Computed values

DFT (r2SCAN) gives orthorhombic YIr$_{2}$B$_{2}$ [#70] a bulk modulus of 210 GPa.

r²SCAN+rVV10 predicts that C16H14CuO6 [P21/c] has an electron mass within layers of 30 m_e, an electron density of states mass of 14 m_e, an effective density of conduction states at 300 K of 1.3e+21 per cm³, a distance to the next conduction band of its spin of 0.00 eV, a distance to the conduction bottom of the other spin of 2.32 eV and a hole mass of 16 m_e.

r²SCAN+rVV10 gives C10H15LiO2S [P-1] a bulk modulus of 11 GPa.

PBEsol+DMFT gives the (110) surface of Sc4TiIn5 [P4/mmm] (6.6 Å film) a largest lasting moment of a d shell in the paramagnet of 0.850 μB, a largest instantaneous moment of a d shell of 1.826 μB and a mass enhancement of the quasiparticles of 1.226.

DFT (r2SCAN) gives a (100)-oriented MgCu4Sn-type YMgNi$_{4}$ surface (terminated by a half layer of Y, with 2 Ni beneath) a work function of 3.16 eV.

hybrid DFT (HSE06) gives Ce3PrNd2N6 [C2/m] (remark: 4f moments left out) a sizes of the largest moments within atomic spheres (Ce) of 0.77 μB.

DFT (r2SCAN) predicts that monoclinic KSbB$_{2}$O$_{6}$ [#9] has a mean Bader basin volume (K) of 18.9 Å³, a mean Bader basin volume (Sb) of 8.8 Å³, a mean Bader basin volume (B) of 1.6 Å³ and a mean Bader basin volume (O) of 15.4 Å³.

DFT (LDA) predicts that CsRbNaIrCl6 [F-43m] (remark: doubtful: it includes the strain energy of another functional's geometry) has a formation energy of -1.56 eV per atom.

DFT (r2SCAN) gives Y2NiGaGe5 [Amm2] a formation energy of -0.55 eV per atom.

r²SCAN+rVV10 predicts that a (011)-oriented monoclinic K$_{2}$Ge$_{2}$SiO$_{7}$ surface [#4] has a surface energy of 0.81 J/m².

DFT (r2SCAN) predicts that orthorhombic Ir$_{2}$CuAl$_{8}$ [#71] has a wavelength (dip in reflectance) of 740 nm and a reflectance (dip in reflectance) of 53 %.

DFT (PBEsol) gives orthorhombic K$_{2}$SnAs$_{2}$ [#72] (uniaxially strained by -1.6% along [010]) a computed band gap of 0.85 eV.

r²SCAN+rVV10 gives cubic CdSe (111)A/Sb$_{2}$Te$_{3}$ (0001) a work of separation of 0.36 J/m², a shortest distance across of 3.20 Å and an interface dipole of 0.42 eV.

DFT (r2SCAN) predicts that rhombohedral zinc zirconate [#167] (remark: has imaginary modes; without LO-TO splitting) has a highest zone-center phonon of 730 cm⁻¹.

r²SCAN+rVV10 gives tetragonal GeO$_{2}$ (110)/SrBiO$_{3}$ (10$\bar{1}$) a work of separation of 2.01 J/m², a shortest distance across of 1.82 Å and an interface dipole of 2.62 eV.

DFT (r2SCAN) predicts that monoclinic AgCuPtO$_{4}$ [#12] (at a temperature of 600 K) has a lattice thermal conductivity (a) of 2.2 W/(m K), a lattice thermal conductivity (b) of 4.4 W/(m K) and a lattice thermal conductivity (c) of 2.0 W/(m K).